When Fd-3m ZnGa₂O₄(110) on a Fm-3m Ni(110) substrate is calculated with r²SCAN+rVV10 (remark: an idealized interface; this method failed its lab check), the static (relaxed-ion) inverse interfacial capacitance is -1.0 m²/F and the extra SiO₂-equivalent thickness with electronic and lattice screening is -0.4 Å.
We ran r²SCAN+rVV10 on P3₂21 SiO₂(10-10) on a P4₂/mnm MoO₂(100) substrate (remark: an idealized interface; this method failed its lab check) and found that its static (relaxed-ion) inverse interfacial capacitance is -0.3 m²/F and its extra SiO₂-equivalent thickness with electronic and lattice screening is -0.1 Å.